Calculated properties

compound & symmetry & functional & CV,m at 50 K [J/(mol K)] & CV,m at 100 K [J/(mol K)] & CV,m at 200 K [J/(mol K)] & CV,m at 298 K [J/(mol K)] & CV,m at 600 K [J/(mol K)] & CV,m at 1000 K [J/(mol K)] & measured \\
\hline
orthorhombic CsNaTiO₃ & Cmcm, No. 63 & DFT-r2SCAN & 28.8 & 62.4 & 102.6 & 121.8 & 141.0 & 146.4 & - \\
Gd2Be2GeO7 & P-421m & DFT-r2SCAN & 29 & 79 & 157 & 206 & 268 & 287 & - \\
orthorhombic KAsO₂ & Pbcm, No. 57 & DFT-r2SCAN & 24.0 & 48.4 & 70.8 & 81.6 & 94.0 & 97.6 & - \\
Ruddlesden-Popper Sr2TiO4 & I4/mmm & DFT-r2SCAN & 25.2 & 68.6 & 119.7 & 143.5 & 165.2 & 170.8 & heat capacity = 143.6 J/(mol K) (298.16 K) \\
orthorhombic Sr₃BiO₃Cl₃ & Pnma, No. 62 & DFT-r2SCAN & 76 & 146 & 202 & 224 & 242 & 247 & - \\
Ag2HgGeTeSe3 & Cm & r2SCAN+rVV10 & 98.4 & 152.8 & 184.8 & 192.8 & 197.6 & 199.2 & - \\
Sc2TiO5 & Cmcm & DFT-r2SCAN & 12.0 & 48.8 & 113.6 & 148.8 & 184.0 & 193.6 & - \\
SrZr3O4F6 & Fm-3m & DFT-r2SCAN & 36 & 113 & 225 & 279 & 329 & 342 & - \\